Crystal, Space group, Case, Theory, Remark, Result
NbRh5In4 (110) surface, P4/mmm, 8.6 Å thick, WC, doubtful: it includes the strain energy of another functional's geometry, surface energy 1.58 J/m²
SrCr4Se8, R-3m, -, r2SCAN+rVV10, -, shear modulus 19.4 GPa; Young's modulus 49.9 GPa; Poisson ratio 0.29; density 4.79 g/cm³; hydrostatic bulk modulus 35.8 GPa; universal anisotropy index 1.7
Cs2SrOsO6, Fm-3m, -, SevenNet-l3i5+D3(BJ) (machine-learned potential), without LO-TO splitting, top optical phonon 752 cm⁻¹
La4NiIn, P21/m, -, DFT-r2SCAN, -, energy of formation -0.33 eV per atom
Li2TlCuCl4, Cmcm, -, DFT-r2SCAN, -, energy above hull 45 meV/atom; cohesive energy 3.23 eV/atom; density 4.11 g/cm³; formation energy with spin-orbit coupling -1.423 eV/atom
amorphous SrTiO3, -, sodium interstitial defect (Na_i), DFT-HSE06, this method failed its lab check; a learned potential made the glass; the carrier often lies away from the defect, standard deviation over sites of the transition level above valence band (+1/0) 0.17 eV
Ba5Sr5Mg2, C2/m, -, DFT-r2SCAN, -, mean Bader basin volume (Ba) 50.7 Å³; mean Bader basin volume (Sr) 51.7 Å³; mean Bader basin volume (Mg) 66.9 Å³
Hf3NbC2N2, R-3m, "(10-11) surface, ending in Nb over N", DFT-r2SCAN, -, work function 4.27 eV
Th2ScB6C3, P6/mmm, -, DFT-r2SCAN, -, volume 11.4 Å³ per atom
NiSb2O6, P42/mnm, -, r2SCAN+U, -, rms displacement along one axis at 298 K (Ni) 0.061 Å; rms displacement along one axis at 298 K (Sb) 0.050 Å; rms displacement along one axis at 298 K (O) 0.072 Å
CuInGeSe4, I-4, "magnesium incorporated on the indium sublattice (Mg_In), in the growth environment that most promotes this defect", r2SCAN+rVV10 with HSE06 band edges, -, formation energy with Fermi level in mid gap 0.35 eV
CdAlIO6, P-31c, temperature: 600 K, DFT-r2SCAN, -, frequency below which heat is carried (50%) 70 cm-1; frequency below which heat is carried (90%) 279 cm-1